Calculated properties

CdZnSe2 (P-4m2), H_{i}, in the growth regime where the defect forms most readily / r2SCAN+rVV10 with HSE06 band edges / formation energy (charge +1, Fermi level at VBM) 0.78 eV / formation energy (charge -1, Fermi level at VBM) 3.70 eV
CaPt(BO3)2 (R-3) / r2SCAN meta-GGA / cohesion energy calculated with SO coupling 5.91 eV atom⁻¹
ZrScGa4 (P6/mmm) / r2SCAN meta-GGA / mean atomic volume 17.4 Å³/atom
Tl2CoCl4 (P21/m) / r2SCAN+U+rVV10 / energy above the hull (EAH) 17 meV/atom / crystal density 5.20 g/cm3 / SOC-corrected formation energy -1.058 eV atom⁻¹
SrAgCdF6 (C2) / r2SCAN meta-GGA / effective DOS N_v (T = 300 K) 1.1e+21 cm⁻³ / valence-band separation E_v1 − E_v2 within the VBM spin channel 0.93 eV / energy distance to the opposite-spin VBM 0.24 eV
Ag3AlTe3 (P21/c) / r2SCAN+rVV10 / 4d orbital population per Ag atom (occupied states) 9.9 / occupied Ag 4d band centre relative to the VBM -3.97 eV / 3p orbital population per Al atom (occupied states) 1.8 / 5s orbital population per Te atom (occupied states) 1.7 / occupied Te 5s band centre relative to the VBM -11.14 eV / 5p orbital population per Te atom (occupied states) 4.6
MnAs2O6 (P-31m), parallel spins / PBE0 / largest local magnetic moment (spin contribution) 4.622 μB
C6H4Cl3CsN2O3 (P21/m), (010) surface, ending in O over H, from the bulk band edges / HSE06 hybrid DFT / surface electron affinity 1.88 eV
V3Mn4Si (R-3m), Nb_{V} (8-fold site), 1-in-12 replacement / r2SCAN meta-GGA (remark: doubtful) / average DOS within approximately ±0.4 eV of the Fermi level 0.417 states/eV per atom / electron spin polarization in an energy window around E_F -69.75 % / cell spin magnetic moment 4.245 μB / largest local magnetic moment (spin contribution) 1.472 μB
Cu3Mo2O10 (P21/c) / r2SCAN meta-GGA / electron effective mass in a direction tilted 11 degrees from the perpendicular to the ab plane 1.6 m₀ / m_e* at 11° from a 3.5 m₀ / electron effective mass along [010] 8.7 m₀
Ti4SiN3 (P63/mmc) / r2SCAN meta-GGA / mean atomic volume 10.9 Å³/atom
HfSnWSe6 (P1) / r2SCAN+rVV10 (remark: without spin-orbit coupling) / calculated bandgap 0.19 eV